Ni7CuN2 (space group P4/mmm) by PBEsol+DMFT -> linear specific heat coefficient γ 50.42 mJ/(mol K²)
BaCoRhGe₂(100) (space group I-4m2, No. 119), 6.1 Å thick film by PBEsol+DMFT -> linear specific heat coefficient γ 6.615 mJ/(mol K²)
Na₂LaRuO₆ (space group I4/mmm, No. 139) by PBEsol+DMFT -> linear specific heat coefficient γ 15.44 mJ/(mol K²)
Rh₂Co (space group C2/m, No. 12) by PBEsol+DMFT -> linear specific heat coefficient γ 28.038 mJ/(mol K²)
Co₄Pd (space group C2/m, No. 12) by PBEsol+DMFT -> linear specific heat coefficient γ 88.20 mJ/(mol K²)
Mn₇CrCo (space group Fmm2, No. 42) by PBEsol+DMFT -> linear specific heat coefficient γ 55.359 mJ/(mol K²)
Ni₂Se₃ (space group R-3m, No. 166), at a pressure of 4.5 GPa by PBEsol+DMFT -> linear specific heat coefficient γ 5.430 mJ/(mol K²)
RuO3 (space group P6322), (11-20) surface, 9.4 Å film by PBEsol+DMFT -> linear specific heat coefficient γ 5.064 mJ/(mol K²)
Zr₂CrFe₃ (space group R-3m, No. 166) by PBEsol+DMFT (remark: not the ground state) -> linear specific heat coefficient γ 66.72 mJ/(mol K²)
Co₂PdPtNi₈ (space group C2/m, No. 12) by PBEsol+DMFT -> linear specific heat coefficient γ 266.4 mJ/(mol K²)
FeCo₂Al₃ (space group I4/mmm, No. 139) by PBEsol+DMFT -> linear specific heat coefficient γ 8.028 mJ/(mol K²)
NbO (space group Pm-3m), -0.75% uniaxial strain along [111] by PBEsol+DMFT -> linear specific heat coefficient γ 2.558 mJ/(mol K²) [lab value: unstrained NbO (ordered defect NaCl, Pm-3m): Sommerfeld coefficient 2.48 mJ/(mol K²)]